DFT (r2SCAN) gives Mn2Rh4Ir3 [C2/m] a ρλ figure of merit along the worst transport axis of 16.6 ×10⁻¹⁶ Ω m².
r²SCAN+rVV10 gives Li2CdGeBr6 [R3] an electron effective mass m_n* (density of states) of 2.5 mₑ, a N_c at 300 K of 9.9e+19 cm^-3, a CB1–CB2 separation of 1.05 eV, a hole effective mass of 2.4 mₑ, a m_h* (DOS) of 7.2 mₑ and an effective valence band density of states (300 K) of 4.8e+20 cm^-3.
DFT-PBEsol gives double perovskite strontium aluminum tantalate [Fm-3m] a volume of 11.7 Å³/atom.
DFT (r2SCAN) predicts that BiGaSbO6 [P-31c] has an O 2p orbital occupancy per atom of 5.0 and an oxygen 2p band centre (filled states only, Fermi level at zero) of -3.14 eV.